First-principles data

crystal  space group  system  functional  result  lab value
MoO3-II  -  atomically thin sheet, layer number N = 1  vdW-DF-C09  direction-averaged hole mass mh (harmonic mean) 1.162 m_0  -
γ-MoC  P-6m2  at 5 GPa  GGA-PBEsol  volumetric strain -1.301 %  -
AgK3Br4  Pm-3m  -  r²SCAN  ε∞ 3.09  -
FeTlCl4  P2_1/m  -  r2SCAN+U+rVV10  maximum atomic magnetic moment μ_max 3.89 Bohr magnetons; μ0M 0.00 T; energy of the lowest non-ferromagnetic order relative to the ferromagnetic state -1.6 meV per magnetic atom  -
Mg2PtSb  Fm-3m  -  r²SCAN  V/N 19.0 A^3/atom  -
LiKTe  P4/nmm  -  HSE  theoretical minimum direct energy gap 3.031 eV  -
AlGa2P3  P3m1  -  GGA-PBEsol  lowest zone-centre optic mode frequency (negative when imaginary) 70.54 1/cm; average ε∞ 9.851; polarization-averaged long-wavelength refractive index 3.139  -
Hg2PCl2  C2/m  -  r2SCAN+rVV10  pressure derivative of the average refractive index (dn/dP) 3.59 10⁻³ per GPa; largest stress-optical coefficient 55.5 per TPa; max. AOFM for longitudinal acoustic waves 11.35 10⁻¹⁵ s³/kg; max. Brillouin FOM (n⁷p²/ρv) 144.6 10⁻⁹ m² s/kg  -
In2CaTe4  I-42m  -  r2SCAN+rVV10  V/N 38.7 A^3/atom  -
AlBN2  P-4m2  under biaxial strain of +2% in the (110) plane, other dimensions fixed  HSE06@PBE  theoretical minimum direct energy gap 4.425 eV  -
Si2O(BO3)2  C2  -  r²SCAN  net spin moment 0.00 μB per atom  -
CrCl3  R-3c  -  r²SCAN  calculated density 3.19 g/cc; formation energy with respect to competing phases 133 meV atom⁻¹; atomisation energy per atom 3.24 eV/atom  CrCl3 (phase not stated): density = 2.95 g/cm³ (X-ray), cohesive energy = 3.19 eV per atom (heats of formation)